Calculated properties

CaY3Zn8 (R3m, rhombohedral) by PET-OMAD-S (machine-learned potential) → unit cell volume (hexagonal axes) 662.8 Å³, number of atoms in the cell 36, volume per atom 18.41 Å³
Ba3N8O6P6 (P-3, trigonal) by MACE-MPA-0 (machine-learned potential) → unit cell volume (23 atoms) 307.3 Å³